Ru2Co5 intermetallic in R-3m
functional: DFT (r2SCAN)
remark: another spin order may be lower
magnetic moment per formula unit: 10.03 μB

rubidium cobalt scandium bromide (RbCo2ScBr8) in C2/m
functional: r2SCAN+U+rVV10
magnetic moment: 0.00 μB/formula unit